{"compound": "Na3LaS3", "space_group": "R-3", "method": "PET-OMAD-S (machine-learned potential)", "unit-cell volume (hexagonal axes, Z = 6) [Å³]": 1069}
{"compound": "W3FeLiCl12", "space_group": "P312", "method": "r2SCAN+U+rVV10", "unit cell volume (Z = 1) [Å³]": 389.3}